monoclinic Al2K3P3 (P2_1/m) was studied in r²SCAN+rVV10, where its mean net atomic charge of K from Bader analysis equals 0.77 e, its mean net atomic charge of Al from Bader analysis equals 2.14 e and its mean net atomic charge of P from Bader analysis equals -2.20 e.
Within r2SCAN, monoclinic LaPt2Sr7 (C2/m) is found to have an average volume per atom of 46.0 Å³/atom.
the rhombohedral InBO3(10-11)/tetragonal Sr3SiO5(110) interface was studied in r²SCAN+rVV10 with HSE06 band edges, where its valence band discontinuity ΔEv (positive if higher in the film) equals -1.88 eV and its conduction band discontinuity ΔEc (positive if higher in the film) equals -2.73 eV.
orthorhombic Au2CuSn3 (Cmcm) was studied in HSE06, where its density of states N(E) averaged over approximately EF ± 0.4 eV equals 0.319 states/eV per atom.
tetragonal GaRh2SiSr (P4/nmm) was studied in r2SCAN, where its interband ε2 at 3 eV equals 11 and its interband ε2 at 5 eV equals 4.0.
Within r²SCAN+rVV10 with HSE06 band edges, the orthorhombic LaCrO3(100)/cubic ScF3(110) interface is found to have a valence band discontinuity ΔEv (positive if higher in the film) of 4.13 eV and a conduction band discontinuity ΔEc (positive if higher in the film) of -0.25 eV.
orthorhombic ScSe3Sn (Cmc2_1) was studied in r²SCAN+rVV10, where its mean net atomic charge of Sc from Bader analysis equals 1.78 e, its mean net atomic charge of Sn from Bader analysis equals 1.09 e and its mean net atomic charge of Se from Bader analysis equals -0.96 e.
Within r²SCAN+SOC, electrons in Ag6GeO4(SO4) (I41/amd) (remark: The undoped crystal's own electrons and holes change the coefficient by 10 μV/K or more up to 10¹⁹ per cm³ at 300 K, up to 10²⁰ at 600 K and up to 10²⁰ at 900 K, and the second set's often at heavier doping and lower temperature too. Those values hang on the gap, and on giving electrons and holes the same relaxation time. r2SCAN can close a real gap. HSE06 gives these bands a gap of 0.78 eV) is found to have a thermopower at 300 K for a doping level of 1e+18 cm⁻³ of -49 uV/K, a thermopower at 300 K for a doping level of 1e+19 cm⁻³ of -75 uV/K and a thermopower at 300 K for a doping level of 1e+20 cm⁻³ of -82 uV/K.
Within r²SCAN with HSE06 band edges, antisite gallium on the calcium sublattice in monoclinic Ca3Ga2N4 (C2/c) (Wyckoff 4e, x = 0, y = 0.1, z = 0.25) is found to have a ZPL for capture of a valence-band hole (initial charge state 0) of 2.07 eV, a Franck–Condon shift for hole capture at charge 0 of 0.80 eV, an average phonon energy for hole capture in charge state 0 of 49 meV, a lower limit of the Huang-Rhys parameter for hole capture at q = 0 of 16.3, a classical hole capture barrier (q = 0) of 0.50 eV and an emission peak energy for radiative hole capture in charge state 0 of 1.26 eV.
A pair made of a missing oxygen atom and a missing hafnium atom in polar orthorhombic HfO2 (Pca2_1) was studied in r2SCAN (remark: the host may rearrange around v_Hf–v_O(0)), where its ε(0/2-) − Ev equals 0.62 eV.
Within r²SCAN with HSE06 band edges, C on O's site in BaAgP3O9 (P212121) (site 4a at 0.08 0.4 0.77) (remark: further charges may be stable) is found to have a number of unpaired electrons per defect of charge -1 of 1 and a number of unpaired electrons per defect of charge -2 of 0.00.
Interstitial phosphorus (P_i) diffusion in zinc-blende TeZn (charge state +1) was studied in RPA+ on r²SCAN's orbitals (remark: r2SCAN's gap at that k-point is only 0.24 eV in one structure, and the RPA is unsure at small gaps; this method missed its lab check), where its migration energy for three-dimensional diffusion equals 0.82 eV.